- LaAuIn$_3$ [I4mm]: PET-OMAD-S (machine-learned potential) elastic tensor component C$_{44}$ 14.10 GPa, Poisson's ratio (Hill) 0.380, aggregate compressional wave velocity V$_P$ 3.046 km s⁻¹, v$_t$ (polycrystal) 1.341 km s⁻¹, Θ$_D$ (elastic) 154.2 K
- amorphous Co$_{71}$Fe$_{18}$B$_{11}$ alloy: r2SCAN meta-GGA (remark: a learned potential made the glass) mass density (ρ) 8.363 g/cm^3, mean coordination number 12.415, mean nearest-neighbour bond distance 2.470 Å, formation energy E$_f$ 0.046 eV per atom